Simulation summary

[r2SCAN+U] monoclinic sodium hexafluoroferrate: cell volume V = 246.8 Å³, number of atoms in the cell = 20
[PET-MAD-S 1.6 (machine-learned potential)] ThTiB4 (space group Cmmm): cell volume V (Z = 4) = 269.4 Å³
[MACE-MPA-0+D3(BJ) (machine-learned potential)] BaSrZr2O6 (space group I4mm): cell volume V (20 atoms) = 297.9 Å³
[DFT (PBEsol)] Au4SeS (space group R-3m): cell volume V (hexagonal axes) = 658.2 Å³, number of formula units Z = 6
[r2SCAN+U+rVV10] Ni4TiGeO8 (space group F-43m): cell volume V (56 atoms) = 566.7 Å³
[HSE06 hybrid DFT] wurtzite cadmium sulfide (space group P63mc): cell volume V (4 atoms) = 102.2 Å³, volume per atom = 25.56 Å³
[PET-OMAD-S (machine-learned potential)] Na2CdGeTe2Se2 (space group C2): cell volume V = 443.4 Å³, number of atoms in the cell = 16
[r2SCAN+rVV10] tetragonal BeZn2MgS4 (space group I-42m): cell volume V = 298.6 Å³, number of formula units Z = 2, volume per atom = 18.66 Å³
[r2SCAN meta-GGA] orthorhombic ZnMnV (space group Ama2): cell volume V (Z = 8) = 304.4 Å³
[DFT (PBE)] FeTa2O6 (space group P42/mnm): cell volume V (Z = 2) = 213.4 Å³
[r2SCAN+SOC] orthorhombic RhAsS (space group Pmn21): cell volume V = 101.0 Å³, number of atoms in the cell = 6
[DFT (PBE)] trigonal TiSi3O8 (space group P3): cell volume V = 215.0 Å³, number of atoms in the cell = 12, volume per atom = 17.91 Å³
[MACE-MPA-0 (machine-learned potential)] trigonal Cd2SeTe (space group P3m1): cell volume V = 134.0 Å³, number of formula units Z = 1, volume per atom = 33.50 Å³
[HSE06 hybrid DFT] hexagonal AgLi3Te (space group P63/m): cell volume V = 225.4 Å³, number of atoms in the cell = 10
[r2SCAN meta-GGA] D0c AlPt3: cell volume V (16 atoms) = 236.0 Å³
[PET-MAD-S 1.6+D3(BJ) (machine-learned potential)] Ag2CdSnTeS2Se (space group Cm): cell volume V (Z = 2) = 429.5 Å³
[r2SCAN+SOC] HfZrSnC (space group P-3m1): cell volume V (Z = 2) = 141.3 Å³
[PET-OMAD-S (machine-learned potential)] tetragonal InKSe2 (space group I-42d): cell volume V (16 atoms) = 513.5 Å³
[r2SCAN meta-GGA] monoclinic Pt2Mn3Se8 (space group C2/m): cell volume V = 587.1 Å³, number of atoms in the cell = 26
[r2SCAN meta-GGA] orthorhombic Ti4Cu3NaO12 (space group Cmmm): cell volume V (40 atoms) = 419.6 Å³
[r2SCAN+rVV10] rhombohedral CaBaNI (space group R-3m): cell volume V (hexagonal axes) = 1272 Å³, number of atoms in the cell = 48
[HSE06 hybrid DFT] tetragonal PbClBr (space group P4/nmm): cell volume V = 186.5 Å³, number of formula units Z = 2, volume per atom = 31.08 Å³
[r2SCAN meta-GGA] Li2Mg3Si2 (space group R3m): cell volume V (hexagonal axes, 21 atoms) = 383.9 Å³, volume per atom = 18.28 Å³
[PET-OMAD-S (machine-learned potential)] AlB2-type YB2 (space group P6/mmm): cell volume V (3 atoms) = 35.49 Å³, volume per atom = 11.83 Å³